DFT results

Ga2Al2As2PSb (space group P2) / optPBE-vdW / unit cell volume: 197.5 Å³ / number of formula units Z: 1
intermetallic CoZn3 (space group P63/mmc) / r2SCAN / unit cell volume (8 atoms): 102.4 Å³
BaBe2CdB2O6F2 (space group P-3) / PBEsol / unit cell volume (14 atoms): 149.6 Å³
Mg8SnGe7As12P4 (space group P1) / r2SCANh / unit cell volume: 773.1 Å³ / number of atoms in the cell: 32
monoclinic WO2 (space group P21/c) / optB88-vdW / unit cell volume (12 atoms): 135.6 Å³ / volume per atom: 11.30 Å³
Co2FeZn (space group P4/mmm) / MACE-MPA-0 (machine-learned potential) / unit cell volume: 47.75 Å³ / number of atoms in the cell: 4
cadmium aluminum telluride CdAl2Te4 (space group P-42m) / mBEEF / unit cell volume (Z = 1): 233.8 Å³ / volume per atom: 33.40 Å³
TiCo2Hg (space group Fm-3m) / r2SCAN (remark: doubtful: the run may have ended in a false, metastable or unconverged electronic or spin state) / unit cell volume: 216.2 Å³ / number of atoms in the cell: 16 / volume per atom: 13.52 Å³
CuAg5GaSn (space group Amm2) / r2SCAN / unit cell volume: 274.8 Å³ / number of atoms in the cell: 16 / volume per atom: 17.18 Å³
Ti4CoZn3 (space group P4/mmm) / PET-OMat-S (machine-learned potential) / unit cell volume: 119.7 Å³ / number of formula units Z: 1 / volume per atom: 14.96 Å³
Mg2Zn2SeTe3 (space group P-4m2) / HSE06 / unit cell volume: 236.8 Å³ / number of atoms in the cell: 8
vanadium antimonide V2Sb (space group Pmmn) / r2SCAN / unit cell volume: 105.7 Å³ / number of atoms in the cell: 6
SrAu2Sn2 (space group P21/m) / MACE-MPA-0 (machine-learned potential) / unit cell volume: 261.0 Å³ / number of atoms in the cell: 10
calcium gold germanide Ca2Au2Ge (space group C2/c) / r2SCAN / unit cell volume: 447.6 Å³ / number of atoms in the cell: 20
Ag2IrO2(AsO4) (space group P-1) / r2SCAN / unit cell volume (20 atoms): 265.2 Å³
intermetallic VRhPt4 (space group Cmc21) / r2SCAN / unit cell volume (Z = 4): 350.2 Å³
intermetallic CoPt4Ni2Cu (space group P4mm) / PBEsol / unit cell volume: 103.8 Å³ / number of atoms in the cell: 8
Nd10OSe14 (space group I41/acd) / PBE / unit cell volume (Z = 8): 5174 Å³
tin niobium oxide SnNb2O6 (space group Pbcn) / r2SCAN / unit cell volume: 476.6 Å³ / number of formula units Z: 4
BaMnSbF (space group P4/nmm) / r2SCAN+rVV10 / unit cell volume (8 atoms): 193.4 Å³ / volume per atom: 24.18 Å³
cubic GeTe (space group Fm-3m) / r2SCAN / unit cell volume (Z = 4): 212.8 Å³ / volume per atom: 26.60 Å³
CoPdGeSi (space group Pmn21) / PBE / unit cell volume (Z = 2): 114.0 Å³ / volume per atom: 14.25 Å³
yttrium tin tantalum nitride YSn2TaN4 (space group C2/c) / r2SCAN+rVV10 / unit cell volume (32 atoms): 596.8 Å³ / volume per atom: 18.65 Å³
orthorhombic NiGe (space group Pnma) / LDA / unit cell volume: 102.3 Å³ / number of formula units Z: 4
SbGa2As3 (space group P3m1) / LDA / unit cell volume (6 atoms): 152.3 Å³ / volume per atom: 25.38 Å³
intermetallic Ti3Ni2Zn3 (space group P-62m) / MACE-MPA-0 (machine-learned potential) / unit cell volume: 116.9 Å³ / number of formula units Z: 1 / volume per atom: 14.61 Å³
calcium nickel ruthenium phosphide CaNiRuP2 (space group I-4m2) / r2SCAN / unit cell volume: 150.3 Å³ / number of atoms in the cell: 10
InGa2BAs3P (space group Cm) / r2SCAN / unit cell volume (Z = 2): 336.5 Å³ / volume per atom: 21.03 Å³
Li3As (space group Pm-3n) / PET-OMAD-S+D3(BJ) (machine-learned potential) / unit cell volume: 105.2 Å³ / number of atoms in the cell: 8 / volume per atom: 13.15 Å³
Sr4(CN2)N2 (space group Pnma) / r2SCAN / unit cell volume (36 atoms): 675.0 Å³
wurtzite GaAs (space group P63mc) / HSE06 / unit cell volume: 91.74 Å³ / number of atoms in the cell: 4
ZrSn2S2Se4 (space group C2/m) / r2SCAN+D3(BJ) / unit cell volume: 453.9 Å³ / number of atoms in the cell: 18